Calculated properties

1. Ge2BiInTe5 [Cm]: r2SCAN0 volume of the unit cell 586.1 Å³, number of atoms in the cell 18
2. AlIn6P4As3 [#160]: MACE-MPA-0 (machine-learned potential) unit cell volume (hexagonal axes) 1131 Å³, number of formula units Z 3
3. AmLi3O4 [#139]: r2SCAN conventional cell volume 162.1 Å³, number of formula units Z 2
4. Co8NbTa2Ti [#156]: revTPSS (remark: doubtful) unit cell volume (Z = 1) 146.4 Å³, volume per atom 12.20 Å³
5. CrHfB4 [#65]: r2SCAN unit cell volume (24 atoms) 212.9 Å³
6. lanthanum aluminum germanide (LaAlGe) [#109]: r2SCAN+rVV10 volume of the conventional unit cell (12 atoms) 280.0 Å³
7. InSn [P63/mmc]: PBE unit-cell volume 122.6 Å³, number of atoms in the cell 4
8. Ta2MnIr3GaGe2 [P3m1]: r2SCAN volume of the conventional unit cell 158.3 Å³, number of formula units Z 1, volume per atom 17.59 Å³
9. AlZn2Ti3 [#123]: PBEsol unit cell volume (Z = 1) 90.72 Å³, volume per atom 15.12 Å³
10. Ir2CsSi2 [#139]: PBE cell volume 246.4 Å³, number of formula units Z 2
11. ZnCdFe4O8 [F-43m]: PBEsol (remark: not the ground state) conventional cell volume 614.6 Å³, number of formula units Z 4
12. eta-carbide Al2NiTi3C: r2SCAN cell volume 1485 Å³, number of formula units Z 16
13. SnGe4C [#8]: PET-OMat-S (machine-learned potential) volume of the unit cell 517.4 Å³, number of formula units Z 4
14. Ga2Sc4O [#139]: PBEsol volume of the unit cell (Z = 2) 252.0 Å³, volume per atom 18.00 Å³
15. Sc2YN3 [#59]: r2SCAN unit cell volume (Z = 2) 149.8 Å³
16. TlSbS3 [#62]: MACE-MPA-0 (machine-learned potential) cell volume (Z = 4) 508.3 Å³